Simulation summary

Q: What does r2SCAN give for ScHf2Rh4Zn (space group R-3m) (remark: elastically unstable)?
A: The ρ is 11.4 g cm⁻³.

Task: estimate the PBEsol result for a neutral interstitial lithium atom (Li_i) in CsFeCl4 (space group Pnma, orthorhombic) (24-atom cell).
Answer: calculated largest Eg near the Fermi energy 1.249 eV and calculated energy gap between occupied and unoccupied states 0.000 eV

Task: estimate the HSE06 result for LaFeF6 (space group Fm-3m, cubic).
Answer: highest Fe on-site moment magnitude within atom-centered spheres 4.15 μB

Q: What does r²SCAN+rVV10 give for ZnSnSbP (space group Cc)?
A: The mean atomic volume is 26.3 A^3/atom.

Task: estimate the r2SCAN result for K2HfF6 (space group Fm-3m, cubic).
Answer: CBM effective mass 0.58 m_e

Task: estimate the HSE06 result for T′-La2CuO4.
Answer: ΔEf -2.67 eV atom⁻¹

Q: What does PBEsol give for Co2AlS4 (space group Fd-3m, cubic)?
A: The ρ is 4.25 g cm⁻³, the energy relative to the most stable decomposition products is 111 meV/atom and the density of states at the Fermi level is 0.43 per eV per atom.

Task: estimate the r2SCAN result for CsSCN (space group Pnma).
Answer: ρ 2.97 g cm⁻³, energy relative to the most stable decomposition products 7 meV/atom and E_coh per atom 4.57 eV atom⁻¹
In experiments on it, the density is 2.98 g/cm³ (orthorhombic).

Task: estimate the r2SCAN result for Th4P3S (space group R-3m).
Answer: G-modulus 53 GPa and Young's modulus E 137 GPa

Q: What does r2SCAN give for Ta3B4 (space group Immm, orthorhombic)?
A: The λep is 0.37, the relative contribution of the three lowest phonon branches to λ is 25 %, the critical temperature for superconductivity is 0.30 K, the anisotropic superconducting transition temperature is 0.36 K, the McMillan superconducting critical temperature is 0.37 K and the Allen–Dynes Tc is 0.37 K.

Task: estimate the r²SCAN+U result for AgNiPdO4 (space group Imma, orthorhombic).
Answer: electric field gradient Vzz at Ag -1.80 ×10²¹ V/m², quadrupole asymmetry parameter for silver 0.83, electric field gradient Vzz at Ni -0.84 ×10²¹ V/m², quadrupole asymmetry parameter for nickel 0.35, magnitude of the Ni quadrupole coupling constant 3.28 MHz and highest ν_NQR(Ni) 1.67 MHz

Q: What does r2SCAN give for ReGaSi (space group P4/nmm, tetragonal) (remark: without LO-TO splitting)?
A: The ω_max(Γ) is 448 cm-1.

Q: What does HISS give for the Co2B(100) surface (space group I4/mcm, tetragonal) (9.8 Å film)?
A: The density of states within about 0.2 eV of the Fermi energy is 0.089 states/eV per atom, the spin polarization ratio near the Fermi energy is 99.13 % and the maximum site-projected spin moment is 1.854 μB.

Task: estimate the r²SCAN and r²SCAN+rVV10 result for BiGaTe (space group Cm, monoclinic) (remark: signs depend on the cell's orientation).
Answer: ionic contribution to the electro-optic coefficient r11 3.53 pm/V, ionic contribution to the electro-optic coefficient r31 1.46 pm/V, ionic contribution to the electro-optic coefficient r13 1.20 pm/V, ionic contribution to the electro-optic coefficient r62 0.19 pm/V, ionic contribution to the electro-optic coefficient r51 0.77 pm/V and ionic contribution to the electro-optic coefficient r23 0.36 pm/V

Task: estimate the r2SCAN result for Sr2Au15In2 (space group R-3m, rhombohedral).
Answer: plasma frequency 4.40 eV, √⟨v_F²⟩ 6.31 ×10⁵ m/s, ρ0 × λ 17.4 ×10⁻¹⁶ Ω m², minimum unscreened plasma frequency 3.98 eV, largest principal value of ωp 5.15 eV and ρ × λ (best axis) 13.6 ×10⁻¹⁶ Ω m²

Q: What does r²SCAN + SOC give for mobile electrons in LaYO3 (space group P2_1/m, monoclinic)?
A: The maximum PF/τ at 300 K is 3.3 ×10¹⁰ W/(m K² s), the maximum PF/τ at 600 K is 8.9 ×10¹⁰ W/(m K² s) and the maximum PF/τ at 900 K is 15 ×10¹⁰ W/(m K² s).